First-principles data

SnTe (Pnma) (ε_[010] = +1%, uniaxial) was studied in r²SCAN+rVV10, where its longest distance from Te to its first shell of neighbours equals 3.000 Å and its mean transverse strain equals -0.413 %.